Calculated properties

Compound & Symmetry & Functional & V/N [A^3/atom] \\
\hline
intermetallic Y$_5$Ni$_2$Ga & I4/mcm & r²SCAN & 23.7 \\